iron oxyfluoride in P21/m was studied in r2SCAN+U+rVV10, where its cell volume V equals 60.90 Å³ and its number of formula units Z equals 2.
Within PET-OMat-S (machine-learned potential), SrCaRuCuZn6 in Cm is found to have a volume of the unit cell (Z = 2) of 417.0 Å³.
silicon carbide in Imm2 was studied in r2SCAN, where its unit cell volume equals 130.7 Å³ and its number of formula units Z equals 6.
Within PET-OMat-S (machine-learned potential), Hg5S2Se2Te in I-4m2 is found to have a unit cell volume of 607.6 Å³ and a number of formula units Z of 2.
Within MACE-MPA-0+D3(BJ) (machine-learned potential), Ba2Sn2HfZr3O12 in Cm is found to have a conventional cell volume of 598.6 Å³ and a number of formula units Z of 2.
Within OFR2, Ba2SSe in R3m is found to have a unit cell volume (hexagonal axes) of 400.3 Å³ and a number of formula units Z of 3.
Within revTPSS, MoZn7 in Fm-3m is found to have a cell volume (32 atoms) of 447.4 Å³.
Within HSE06+D3, aluminum nitride in F-43m is found to have a cell volume V (8 atoms) of 81.28 Å³.